HSE06 predicts that LaAgCdSb2 (P3m1) has a lowest Γ-point phonon frequency excluding acoustic modes (imaginary reported as negative) of 45.37 cm-1. MACE-MPA-0 (machine-learned potential) gives Ru2PtNi (P4mm, no. 99) a lowest Γ-point phonon frequency excluding acoustic modes (imaginary reported as negative) of 92.47 cm-1. PBEsol gives PdNiIn (P4/nmm, no. 129) (fixed PdNiGe cell) a lowest Γ-point phonon frequency excluding acoustic modes (imaginary reported as negative) of 64.78 cm-1. PBEsol predicts that InAlPAs (Pmm2, no. 25) (uniaxial strain ε = +1.5% along [001]) has a lowest Γ-point phonon frequency excluding acoustic modes (imaginary reported as negative) of 45.59 cm-1. r²SCAN gives La3Y3Bi3Te2Se (Cm, no. 8) (at a pressure of 2 GPa) a lowest Γ-point phonon frequency excluding acoustic modes (imaginary reported as negative) of 51.72 cm-1. PET-OMat-S (machine-learned potential) predicts that ZnPtAs (F-43m, no. 216) (fixed MgPtAs cell) has a lowest Γ-point phonon frequency excluding acoustic modes (imaginary reported as negative) of 110.5 cm-1. HSE06 gives MgAl2Se4 (Cccm) a lowest Γ-point phonon frequency excluding acoustic modes (imaginary reported as negative) of -96.46 cm-1. HSE06 predicts that SrLaAg2Si2 (P-3m1, no. 164) has a lowest Γ-point phonon frequency excluding acoustic modes (imaginary reported as negative) of 80.17 cm-1. r²SCAN gives ordered ZnS0.5Se0.5 (I41/amd, no. 141) (at a pressure of 2 GPa) a lowest Γ-point phonon frequency excluding acoustic modes (imaginary reported as negative) of -34.49 cm-1. SevenNet-l3i5 (machine-learned potential) predicts that HgTaNi2 (P4/mmm, no. 123) has a lowest Γ-point phonon frequency excluding acoustic modes (imaginary reported as negative) of 61.81 cm-1. PBEsol predicts that Nb2W5 (R-3m, no. 166) has a lowest Γ-point phonon frequency excluding acoustic modes (imaginary reported as negative) of 135.8 cm-1, a basal-plane ρ_e-ph at 300 K of 4.121 μΩ·cm, a ρ_ph(300 K) along c of 4.740 μΩ·cm, a λ_e-ph of 0.197 and a 300 K electron mean free path of 22.30 nm. vdW-DF-cx gives montroydite (HgO) (Pnma) (+1.12% shear strain between [100] and [001]) (remark: doubtful: it relaxed to a cell whose proportions differ from the given one's by over 8%) a lowest Γ-point phonon frequency excluding acoustic modes (imaginary reported as negative) of 41.05 cm-1. PBEsol+D3(BJ) predicts that Cs2RbTlCl4 (I4/mmm, no. 139) has a lowest Γ-point phonon frequency excluding acoustic modes (imaginary reported as negative) of -28.19 cm-1. PBEsol predicts that CdZn2SeTe2 (I-4m2) has a lowest Γ-point phonon frequency excluding acoustic modes (imaginary reported as negative) of 39.20 cm-1. PBEsol predicts that NiAlGe (F-43m, no. 216) (at a pressure of 16 GPa) has a lowest Γ-point phonon frequency excluding acoustic modes (imaginary reported as negative) of 258.7 cm-1. r²SCAN gives Rb2KTlCl4 (P2/m) (on the lattice of Rb2KTlBr4) a lowest Γ-point phonon frequency excluding acoustic modes (imaginary reported as negative) of 16.07 cm-1, a relative permittivity ε_r (electronic contribution, averaged over directions) of 2.420 and an orientationally averaged refractive index in the long-wavelength limit of 1.556. PET-OMAD-S (machine-learned potential) predicts that NbMo (Cmm2, no. 35) has a lowest Γ-point phonon frequency excluding acoustic modes (imaginary reported as negative) of 61.13 cm-1. optB88-vdW predicts that Hf2SSeTe2 (P3m1) has a lowest Γ-point phonon frequency excluding acoustic modes (imaginary reported as negative) of 34.10 cm-1. PBEsol predicts that Cs2BaCaZnSe4 (Cm) (+3% biaxial strain in the (010) plane, other dimensions held) has a lowest Γ-point phonon frequency excluding acoustic modes (imaginary reported as negative) of 21.91 cm-1, a relative permittivity ε_r (electronic contribution, averaged over directions) of 4.472 and an orientationally averaged refractive index in the long-wavelength limit of 2.115. r²SCAN predicts that stannite Cu2HgGeS4 (I-42m) (+1.12% shear strain between [001] and [110]) has a lowest Γ-point phonon frequency excluding acoustic modes (imaginary reported as negative) of 44.48 cm-1. PBEsol+D3(BJ) predicts that ordered AlP0.75As0.25 (P3m1, no. 156) has a lowest Γ-point phonon frequency excluding acoustic modes (imaginary reported as negative) of 63.49 cm-1, a relative permittivity ε_r (electronic contribution, averaged over directions) of 8.627 and an orientationally averaged refractive index in the long-wavelength limit of 2.937. SevenNet-0+D3(BJ) (machine-learned potential) predicts that TiAs2O6H2 (P-3) (on the lattice of TiAs2O6F2) has a lowest Γ-point phonon frequency excluding acoustic modes (imaginary reported as negative) of 91.21 cm-1. WC predicts that RuSe2 (P42/mnm, no. 136) has a lowest Γ-point phonon frequency excluding acoustic modes (imaginary reported as negative) of -65.51 cm-1. PET-OMat-S (machine-learned potential) predicts that ordered CoS0.5Te0.5 (P-4m2, no. 115) has a lowest Γ-point phonon frequency excluding acoustic modes (imaginary reported as negative) of 87.89 cm-1.